Compound, Symmetry, Case, Functional, Median free path (heat carriers) [nm], Median speed (heat carriers) [km/s], Median lifetime (heat carriers) [ps]
Sr2Sn3O8, P63mc, at 300 K, r2SCAN, 39, 2.4, 15
lithia (Li2O), P42/mnm, at 600 K, r2SCAN, 4.5, 5.3, 0.81
CdI2-type SiS2, P-3m1, at 300 K, r²SCAN+rVV10, 30, 4.4, 5.5
Pr2Te4O11, C2/c, at 600 K, r2SCAN, 12, 2.2, 4.8
pyrochlore thulium stannate, -, at 300 K, r2SCAN, 23, 3.2, 6.8
bismuth titanate (Bi4Ti3O12), Cc, at 300 K, r2SCAN, 0.69, 1.4, 0.74
KNaNdTaO5, P4/nmm, at 300 K, r2SCAN, 26, 2.3, 10
Ba2MnS3, Pnma, at 600 K, r²SCAN+rVV10, 20, 2.2, 7.5
hexagonal gallium sesquisulfide, -, at 300 K, r2SCAN, 130, 2.4, 43
Cu2Cr3GeS8, R-3m, at 600 K, r2SCAN, 92, 3.1, 21
RbCr3S5, C2/m, at 300 K, r2SCAN, 23, 2.7, 9.0
Rb6O2Se, P31m, at 300 K, r²SCAN+rVV10, 15, 1.4, 8.4
ZnCoTi(PO4)3, R3c, at 300 K, r²SCAN+U, 16, 3.6, 3.7
LaMg2ZnP3, P63/mmc, at 600 K, r2SCAN, 19, 2.9, 6.1
NaFePO4, Pnma, at 600 K, r²SCAN+U, 5.8, 3.0, 1.7
double perovskite Ca2ScOsO6, -, at 300 K, r2SCAN, 40, 3.5, 10
NaHoS2, R-3m, at 600 K, r2SCAN, 9.3, 2.3, 4.1
YVSe4, P-1, at 300 K, r²SCAN+rVV10, 34, 1.5, 21
GaSCl, Pmn21, at 600 K, r²SCAN+rVV10, 5.8, 2.0, 2.6
AgGeSbO5, C2/c, at 300 K, r2SCAN, 8.1, 2.2, 3.3
Ba3Ru2O9, R-3c, at 300 K, r2SCAN, 20, 2.2, 7.9
NiTaO4, P2/c, at 300 K, r²SCAN+U, 36, 2.8, 10
ZnNi2O4, I41/a, at 600 K, r²SCAN+U, 42, 3.6, 9.7
zinc selenite (ZnSeO3), P21/c, at 300 K, r2SCAN, 26, 2.1, 10